DFT results

Q: What does HSE give for monoclinic K2 O6 Os1 Rb3 (C2/m, No. 12)?
A: The max abs(m) in Os atomic spheres is 0.43 μB.

Task: estimate the HSE result for a neutral vacant oxygen site in orthorhombic Al2 Ge1 O5 (Pnnm, No. 58).
Answer: vacancy-induced change in total magnetic moment 0.00 μB

Experiment gives Zn3P2 (P42/nmc) a band gap of 1.5 eV (300 K, direct).
Q: What does HSE give for alpha-Zn3P2 (P42/nmc) (on the r2SCAN structure)?
A: The calculated band gap Eg is 1.21 eV.

Task: estimate the AM05 result for tetragonal Al7 Au1 La2 (P-4m2, No. 115) (remark: doubtful: it includes the strain energy of another functional's geometry).
Answer: ΔEf -0.45 eV atom⁻¹

Task: estimate the GGA-PBEsol result for HfMoGa (P4/nmm).
Answer: calculated band gap Eg 0.00 eV

Task: estimate the r2SCAN + spin-orbit coupling result for orthorhombic CaCrO4·H2O (Pbca, No. 61).
Answer: spin splitting of the valence band 0.00 meV, α (VB spin splitting) 0.00 eV Å, spin splitting of the conduction band 0.00 meV and spin-splitting coefficient αCB 0.00 eV Å

Task: estimate the rVV10 result for tetragonal N1 P1 Sc2 (P4/mmm, No. 123) (under an applied pressure of 1.5 GPa).
Answer: lowest ω_opt(Γ) (< 0 if imaginary) -175.1 cm⁻¹

Q: What does r²SCAN give for cubic Ag1 Au2 Mn1 (Fm-3m, No. 225)?
A: The shortest Ag–Au distance is 2.81 Å and the shortest Mn–Au distance is 2.81 Å.